First-principles data

## Pb₄Ga₄GeS₁₂ in P4̄2₁c
rVV10 results
ΔE_f: -0.64 eV atom⁻¹

## 2H-MoTe₂
r²SCAN+rVV10 results
density: 7.57 g/cm³
signed distance to the hull of all other phases (positive above): -79 meV atom⁻¹
E_coh per atom: 3.98 eV atom⁻¹
experiment: density = 7.7 g/cm³, cohesive energy = 4.05 eV per atom (heats of formation)

## KAs4O6I in P6/mmm
r²SCAN+rVV10 and r²SCAN results
α_e: 2.45
polaronic binding energy of a conduction electron: 92 meV
electron-polaron mass m_pol: 0.96 m_0
hole–LO-phonon Fröhlich coupling α_h: 3.15
E_b (hole polaron): 117 meV
hole effective mass including the polaron correction: 1.8 m_0

## La₆Pd₂Sn in Immm
DFT (r2SCAN) results
first-neighbor distance r(Pd–Pd): 2.84 Å
La–Pd nearest-neighbor distance: 2.87 Å
La–Sn nearest-neighbor distance: 3.28 Å